{"compound": "hexagonal Cu₂SnSb", "space_group": "P-6m2", "method": "PBEsol", "density of states within about 0.2 eV of the Fermi level [states/eV per atom]": 0.382}
{"compound": "monoclinic Pd₃AgZn", "space_group": "C2/m", "method": "r2SCAN", "unscreened plasma energy of free electrons [eV]": 5.59, "least unscreened plasma energy over polarisations [eV]": 4.49, "plasmonic quality −ε1/ε2 at 633 nm": 0.40, "sunlight absorbed by an opaque piece [%]": 36, "daylight through a 10 nm film [%]": 28, "width of hyperbolic range [eV]": 0.00}
{"compound": "hexagonal GeCu", "space_group": "P6₃/mmc", "method": "PBEsol", "phonon-limited resistivity at 300 K [μΩ cm]": 9}
{"compound": "orthorhombic Pt₂TlSn", "space_group": "Pmmn", "method": "r2SCAN", "states at the Fermi level per eV per atom of its element (Pt 5d)": 0.20, "states at the Fermi level per eV per atom of its element (Tl 6s)": 0.081, "states at the Fermi level per eV per atom of its element (Tl 6p)": 0.35, "states at the Fermi level per eV per atom of its element (Sn 5s)": 0.072, "states at the Fermi level per eV per atom of its element (Sn 5p)": 0.39}
{"compound": "monoclinic Hf₄Fe₂Sn₅", "space_group": "P2/m", "method": "r2SCAN + spin-orbit coupling", "magnetic anisotropy constant [MJ/m³]": 0.74, "magnetic anisotropy energy [meV per magnetic atom]": 0.52}
{"compound": "trigonal RbAgMoCl₆", "space_group": "P312", "method": "r2SCAN+U+rVV10", "electron density of states mass [m_e]": 0.94, "effective density of conduction states at 300 K [per cm³]": 2.3e+19, "distance to the next conduction band of its spin [eV]": 2.95, "distance to the conduction bottom of the other spin [eV]": 1.74, "hole mass [m_e]": 4.9, "hole density of states mass [m_e]": 3.7}
{"compound": "cubic AlSb(110) on tetragonal Bi₂O₂Te(103)", "method": "r2SCAN+rVV10", "work of separation [J/m²]": 1.03, "shortest distance across [Å]": 1.75, "interface dipole [eV]": 0.496}
{"compound": "CaF2-type NiSi₂", "system": "at 300 kelvin", "method": "r2SCAN", "remark": "metallic, and in good metals electrons carry most of the heat; the lattice part leaves out scattering by electrons, so may be too high", "electronic thermal conductivity by Wiedemann Franz at 300 K [W/(m K)]": 63, "lattice thermal conductivity [W/(m K)]": 35, "isotopically pure lattice thermal conductivity [W/(m K)]": 37, "lattice thermal conductivity in 100 nm grains [W/(m K)]": 25, "lattice thermal diffusivity [mm²/s]": 13, "isochoric heat capacity [MJ/(m³ K)]": 2.71, "heat capacity weighted anharmonic linewidth percent of frequency": 0.53}
{"compound": "monoclinic BaSrLaBiO₆", "space_group": "Pc", "system": "at 300 kelvin", "method": "r2SCAN", "lattice thermal conductivity [W/(m K)]": 1.3, "isotopically pure lattice thermal conductivity [W/(m K)]": 1.3, "lattice thermal conductivity in 100 nm grains [W/(m K)]": 1.1, "lattice thermal diffusivity [mm²/s]": 0.59, "isochoric heat capacity [MJ/(m³ K)]": 2.15, "heat capacity weighted anharmonic linewidth percent of frequency": 5.4}
{"compound": "hexagonal Mg₆PdSn₂", "space_group": "P-62m", "method": "r2SCAN", "interband ε2 (3 eV)": 15, "interband ε2 (5 eV)": 3.3}
{"compound": "amorphous O-W (25 at.% W, balance O)", "system": "sulfur substitutional on oxygen (S_O)", "method": "HSE06", "remark": "this method failed its lab check; a learned potential made the glass; the carrier often lies away from the defect", "standard deviation over sites of the transition level above valence band (0/-1) [eV]": 0.26}
{"compound": "monoclinic Hf₂TaSe₆", "space_group": "C2/m", "method": "r2SCAN+rVV10", "width of hyperbolic range [eV]": 0.45, "mean interband ε2 from 800 to 2500 nm": 2.3}
{"compound": "Ti7VN8", "space_group": "Fm-3m", "method": "r2SCAN + spin-orbit coupling", "spin magnetisation [T]": 0.10}
{"compound": "fluorite-type NiSi₂(110) on orthorhombic AgCuS(010)", "method": "r2SCAN+rVV10", "remark": "this method failed a lab check: work of separation", "work of separation [J/m²]": 1.43}
{"compound": "rhombohedral LiCu₃Bi₈Te₂", "space_group": "R3m", "method": "r2SCAN, intrinsic part, bands filled at 300 K", "spin Hall conductivity in r2SCAN [ħ/e S/cm]": 425, "spin Hall conductivity in r2SCAN with the spin along its own flow [ħ/e S/cm]": 571}
{"compound": "hexagonal Sr₂PtAl₃", "space_group": "P6₃/mmc", "method": "r2SCAN", "reflectance (450 nm) [%]": 51, "reflectance (550 nm) [%]": 50, "reflectance (633 nm) [%]": 48, "reflectance (650 nm) [%]": 48}
{"compound": "AgPtCl6", "space_group": "C2/c", "method": "HSE06", "theoretical band gap [eV]": 0.8}
{"compound": "trigonal VNiSi", "space_group": "P3m1", "system": "indium substitutional on silicon (In_Si) (next to 4 Ni), 1-in-12 replacement", "method": "r2SCAN+rVV10", "density of states within about 0.4 eV of the Fermi level [states/eV per atom]": 0.539, "spin polarisation near the Fermi level [%]": 6.71, "net spin moment of the cell [μB]": 7.94, "largest spin moment on one atom [μB]": 1.048}
{"compound": "trigonal Eu₃Si₆O₉N₄", "space_group": "P3", "method": "r2SCAN", "remark": "the magnetic order is undecided", "largest atomic moment [μB]": 6.81, "magnetisation [T]": 0.86, "lead of parallel spins over the best other order [meV per magnetic atom]": 0.0}
{"compound": "La3NiSiS7", "space_group": "P1", "method": "r2SCAN", "electrons per atom (filled shells, La 5d)": 1.7, "electrons per atom (filled shells, La 4f)": 0.2, "band centre from the valence band top (filled shells, La 4f) [eV]": -2.26, "electrons per atom (filled shells, Ni 3d)": 8.7, "band centre from the valence band top (filled shells, Ni 3d) [eV]": -1.81, "electrons per atom (filled shells, Si 3p)": 2.1}
{"compound": "monoclinic ThIBr₃", "space_group": "C2/m", "method": "r2SCAN+rVV10", "exfoliation energy [meV/Å²]": 9.1, "exfoliation energy [meV/atom]": 47, "exfoliation energy from a better stacking [meV/Å²]": 9.7}
{"compound": "Co4PtNi", "space_group": "P-6m2", "method": "HSE06", "volume [Å³/atom]": 13}
{"compound": "orthorhombic MgCrO₄", "space_group": "Cmcm", "system": "oxygen monovacancy (V_O), 8f site at (0, 0.25, 0.04), in equilibrium with the host's decomposition products", "method": "r2SCAN with HSE06 band edges", "remark": "further charges may be stable", "formation energy with Fermi level at valence band top (charge +2) [eV]": -1.63, "formation energy with Fermi level at valence band top (charge +1) [eV]": 0.07}
{"compound": "trigonal In₄Ga₂As₃Sb₃", "space_group": "P3m1", "system": "uniaxial strain ∥ [1-100]: -0.5%", "method": "HISS", "energy relative to the unstrained cell [meV/atom]": -0.066, "uniaxial stress, positive in tension [GPa]": -0.226}